Task: estimate the DFT (r2SCAN) result for Bi2CuVO7 (space group P-1).
Answer: r2SCAN gap without the coupling 0.14 eV

Q: What does DFT (r2SCAN) give for a (100)-oriented surface of SrVCoP2 (space group I-4m2) (5.7 Å film)?
A: The density of states within about 0.2 eV of the Fermi level is 0.497 states/eV per atom, the spin polarisation near the Fermi level is 30.54 % and the largest spin moment on one atom is 1.901 μB.

Task: estimate the DFT (r2SCAN) result for La11In6Si4 (space group I4/mmm).
Answer: electrons per atom (filled shells, La 5d) 2.1, band centre from the Fermi level (filled shells, La 5d) -1.62 eV, electrons per atom (filled shells, La 4f) 0.1, band centre from the Fermi level (filled shells, La 4f) -1.04 eV, electrons per atom (filled shells, In 5s) 1.2 and band centre from the Fermi level (filled shells, In 5s) -5.20 eV

Q: What does r2SCAN+SOC give for Y5RuCu4 (space group P4/mmm)?
A: The calculated band gap is 0.00 eV.

Task: estimate the DFT (r2SCAN) result for Ca2ZnN2 (space group I4/mmm) (at 300 K).
Answer: cubic forces at classical thermal displacements percent of harmonic 17, four phonon percent of heat carrying phonons scattering 6 and tunnelling percent of conductivity 2

Q: What does r2SCAN with HSE06 band edges give for the point defect O_i in La2Zr2O7 (lanthanum zirconate) (space group C2/m) (in the growth that favours it most) (remark: further charges may be stable)?
A: The formation energy with Fermi level at valence band top (charge 0) is 1.24 eV, the formation energy with Fermi level at valence band top (charge -1) is 3.93 eV and the formation energy with Fermi level at valence band top (charge -2) is 6.61 eV.

Task: estimate the hybrid DFT (HSE06) result for Mg2CdZn2O5 (space group R-3m) (+1.5% uniaxial strain along [1-100]).
Answer: calculated band gap 3.11 eV

Task: estimate the r2SCAN+rVV10 result for Ge3S2Se2Te2 (space group P3m1).
Answer: density of states within about 0.2 eV of the Fermi level 0.506 states/eV per atom

Q: What does r2SCAN+U give for Cs3UF7 (space group Cm)?
A: The volume is 23.9 Å³/atom.

Task: estimate the r2SCAN+rVV10 result for In5GaCl8 (space group F-43m).
Answer: energy of formation -1.08 eV/atom

Task: estimate the r2SCAN shifted to the HSE06 gap result for Li3Ca2OsO6 (space group C2/m).
Answer: refractive index at 589 nm (nearly perpendicular to the ab plane) 2.01, refractive index at 589 nm (at 9° from a) 2.03 and refractive index at 589 nm (along b) 2.06

Q: What does DFT (r2SCAN) give for M'-type yttrium tantalate (at 300 K)?
A: The frequency below which heat is carried (50%) is 74 cm-1 and the frequency below which heat is carried (90%) is 298 cm-1.

Q: What does DFT (r2SCAN) give for MnAu4Bi (space group P4/mmm)?
A: The permittivity at 633 nm (ε1) is -12 and the permittivity at 633 nm (ε2) is 19.

Task: estimate the DFT (r2SCAN) result for Hf2Rh (space group Fd-3m).
Answer: field gradient Vzz (Rh) 9.90 ×10²¹ V/m² and field gradient's asymmetry (Rh) 0.00

Q: What does r2SCAN+rVV10 give for Na2Pt(OH)6 (sodium hexahydroxyplatinate(IV)) (space group P-3)?
A: The mean phonon frequency (Na) is 210 cm-1, the mean phonon frequency (Pt) is 178 cm-1, the mean phonon frequency (O) is 438 cm-1 and the mean phonon frequency (H) is 1709 cm-1.

Task: estimate the DFT-PBEsol result for TaRuPd4 (space group F-43m) (on the lattice of TaRuNi4).
Answer: density of states within about 0.2 eV of the Fermi level 0.765 states/eV per atom, shear modulus (Hill average) 238.4 GPa, Young's modulus (Hill average) 641.4 GPa, elastic constant C11 968.5 GPa, elastic constant C12 551.5 GPa and elastic constant C44 260.7 GPa